Simulation summary

HSE06 predicts that PbZrTi2O7 (lead zirconium titanium oxide) (space group P21/m, #11) has a mean distance from the Ti site to its 6 nearest neighbours of 1.982 Å.